Calculations on Ca<sub>2</sub>Pd<sub>6</sub>Sn (space group C2/m, No. 12) with r2SCAN yield a mean interband ε″ (800–2500 nm) of 46.
With r2SCAN, we obtain for Ag<sub>2</sub>ScInS<sub>4</sub> (space group I-4, No. 82) a powder SHG coefficient of 23.4 pm/V, a largest second-harmonic generation d coefficient for all-parallel polarisations of 32.0 pm/V and a Miller's rule coefficient Δ of 0.187 pm/V.
Calculations on substitutional lithium in C (space group Fd-3m, No. 227) (under the most favorable growth conditions for the defect) with r²SCAN with HSE06 band edges yield a defect formation energy with E<sub>F</sub> halfway between the VBM and CBM of 8.23 eV.
With r2SCAN, we obtain for ScPd<sub>2</sub>Cd (space group Fm-3m, No. 225) an atomic volume of 17 A^3/atom.
With r2SCAN, we obtain for SrPt<sub>3</sub>P (space group P4mm, No. 99) an absorption cross section per unit volume of a small sphere in water from 400 to 700 nm of 19 μm²/μm³ and an absorption cross section per unit volume of a small sphere in water from 700 to 1350 nm of 5.0 μm²/μm³.
With r2SCAN, we obtain for HfTa(AsO<sub>4</sub>)<sub>3</sub> (space group R3c, No. 161) (remark: has imaginary modes; without LO-TO splitting) an ω<sub>max</sub>(Γ) of 1068 cm^-1.
With r2SCAN, we obtain for amorphous Sn52Zn39Ga9 oxide (remark: a learned potential made the glass) a low-frequency dielectric constant of 14.467.
Calculations on the interface of ZnTe with MgTe<sub>0.5625</sub>Se<sub>0.4375</sub> on a (001) GaSb substrate with HSE06+SOC yield a barrier height for electrons going from ZnTe to MgTe0.5625Se0.4375 of -0.0594 eV, a barrier height for holes going from ZnTe to MgTe0.5625Se0.4375 of 0.915 eV, a calculated band gap E<sub>g</sub> of ZnTe of 1.96 eV and a calculated band gap E<sub>g</sub> of MgTe0.5625Se0.4375 of 2.81 eV.
Calculations on Sr2LuRuO6 (space group P21/c) (at 300 K) with r2SCAN yield a wavenumber below which modes carry 50% of the heat in a polycrystal with 100 nm grains of 73 cm^-1 and a wavenumber below which modes carry 90% of the heat in a polycrystal with 100 nm grains of 202 cm^-1.
With r²SCAN+rVV10, we obtain for Rb2HgZrCl6 (space group R-3) an energy above the convex hull of 103 meV/atom, a cohesive energy (E<sub>coh</sub>) of 3.64 eV per atom, a crystal density of 3.51 g/cc and a SOC-corrected formation energy of -2.002 eV per atom.
With r²SCAN+D3(BJ), we obtain for MgZn<sub>5</sub>Se<sub>6</sub> (space group Cm, No. 8) a hole eff. mass (directional harmonic avg.) of 0.340 m0 and a ΔE<sub>mix</sub> vs. R3m MgSe and R3m ZnSe of 8.918 meV/atom.
With r²SCAN+rVV10, we obtain for C<sub>12</sub>H<sub>12</sub>Cu<sub>2</sub>O<sub>4</sub>S<sub>4</sub> (space group P2<sub>1</sub>/c, No. 14) a modulus of rigidity (G) of 11.8 GPa, a modulus of elasticity in tension of 29.4 GPa, a Poisson's ratio ν of 0.24, a crystal density of 2.02 g/cc, a bulk modulus under hydrostatic loading of 17.0 GPa and an A<sub>U</sub> of 4.9.
With r2SCAN, we obtain for SrGeF<sub>6</sub> (space group Fm-3m, No. 225) (under biaxial strain of -2.4% in the (111) plane) a lowest zone-centre optic mode frequency (negative when imaginary) of -45.29 cm^-1, an ε<sub>∞</sub> (isotropic average) of 1.799, a zero-frequency electronic refractive index (directional average) of 1.341 and a linear birefringence (e-ray index minus o-ray index) of 0.009.
Calculations on CaYRhGa (space group Amm2, No. 38) with r2SCAN yield a plasma frequency ω<sub>p</sub> of 3.62 eV, an rms Fermi velocity ⟨v_F²⟩^(1/2) of 4.24 ×10⁵ m/s, a ρ·λ of 16.6 ×10⁻¹⁶ Ω m², a plasma frequency along the direction where it is lowest of 3.30 eV, a highest plasma frequency ω<sub>p</sub> in any direction of 3.80 eV and a resistivity scaling figure of merit ρλ for the best axis of 15.3 ×10⁻¹⁶ Ω m².
With r²SCAN shifted to the HSE06 gap, we obtain for SrYCuSe<sub>3</sub> (space group Cmcm, No. 63) a calculated offset of the absorption onset above the band gap of 0.71 eV, a direct absorption onset at α = 10 μm⁻¹ of 3.56 eV, an α<sub>direct</sub> at λ = 589 nm of 0.00 per μm and a maximum theoretical PV efficiency for a 0.5-micrometer-thick absorber (direct absorption only) of 9.0 %.
With HSE06, we obtain for SrGa2O4 (space group P21/c) a high-frequency dielectric constant of 3.03, an optical refractive index of 1.74, a double refraction of 0.037, a R (below E<sub>g</sub>) of 0.073 and an electronic polarizability of 9.69 Å³ per formula unit.
With r2SCAN, we obtain for RbTa(AsO<sub>4</sub>)<sub>2</sub> (space group C2/m, No. 12) a hole effective mass at 19° from [10−1] of 2.9 m0, an effective hole mass parallel to b of 5.7 m0 and a hole effective mass at 17° from [101] of 11 m0.
Calculations on MnV<sub>2</sub>O<sub>4</sub> (space group Fd-3m, No. 227) with PBE+D3 (remark: D3 may have made this false) yield an elastic constant C<sub>33</sub> of 223 GPa, an elastic constant C<sub>44</sub> of 43.7 GPa and an elastic constant C<sub>66</sub> of 43.7 GPa.
Calculations on La2AgGaSe5 (space group Cmc21) with r²SCAN+rVV10 yield an elastic stiffness constant C<sub>11</sub> of 127 GPa, an elastic stiffness constant C<sub>12</sub> of 42.5 GPa, an elastic stiffness constant C<sub>13</sub> of 47.8 GPa, an elastic stiffness constant C<sub>22</sub> of 75.9 GPa, an elastic stiffness constant C<sub>23</sub> of 42.4 GPa and an elastic stiffness constant C<sub>33</sub> of 98.7 GPa.
Calculations on V<sub>5</sub>Mo<sub>2</sub>Al (space group I4/mmm, No. 139) with r2SCAN yield a bulk modulus K of 207 GPa.
With PET-OMat-S (machine-learned potential), we obtain for CrFeCoGe (space group F-43m, No. 216) a lowest zone-centre optic mode frequency (negative when imaginary) of 176.8 cm^-1.
Calculations on TaC (space group Cmcm, No. 63) with LDA yield a density of electronic states g(E) within roughly 0.2 eV on either side of the Fermi level of 0.268 states/eV per atom and an average Fermi velocity of 7.178 10⁵ m/s.
With r²SCAN+rVV10, we obtain for YIn<sub>3</sub>Te<sub>4</sub> (space group R-3m, No. 166) a plasma frequency ω<sub>p</sub> of 1.74 eV, an rms Fermi velocity ⟨v_F²⟩^(1/2) of 4.36 ×10⁵ m/s, a ρ·λ of 74.6 ×10⁻¹⁶ Ω m², a plasma frequency along the direction where it is lowest of 1.00 eV, a highest plasma frequency ω<sub>p</sub> in any direction of 2.01 eV and a resistivity scaling figure of merit ρλ for the best axis of 57.7 ×10⁻¹⁶ Ω m².
With r²SCAN+U+rVV10, we obtain for RbCoFeCl<sub>6</sub> (space group C2, No. 5) an electron effective mass along a of 18 m0 and an electron effective mass m<sub>e</sub>* along the b direction of 22 m0.